DFT results

[HSEsol] As₂BaCd (space group Imm2, orthorhombic): V/N = 27 Å3/atom